According to PET-MAD-S 1.6 (machine-learned potential), Ti3TaAl2C2 (space group P3m1, #156) has a unit cell volume of 111.3 Å³ and a number of atoms in the cell of 8. At the WC level, GaAlIn2SbAs3 (space group Pmm2) shows a unit cell volume (8 atoms) of 214.1 Å³. At the r2SCAN level, Th2Cu (space group I4/mcm, #140) shows a unit cell volume of 304.9 Å³ and a number of atoms in the cell of 12. At the WC level, palladium (Pd) shows a unit cell volume of 58.80 Å³, a number of atoms in the cell of 4 and a volume per atom of 14.70 Å³. At the LAK level, SrPbAlNbO6 (space group F-43m) shows a unit cell volume of 492.8 Å³ and a number of formula units Z of 4. At the r2SCAN+D3(BJ) level, Y2ScIrIn3Sn2 (space group Amm2, #38) shows a unit cell volume (Z = 2) of 415.1 Å³. According to r2SCAN, Ca3Rh4Ga4 (space group I-43m, #217) has a unit cell volume (22 atoms) of 437.6 Å³. According to r2SCAN+U, CaNiOs2O8 (space group Cmmm, #65) has a unit cell volume (24 atoms) of 278.4 Å³.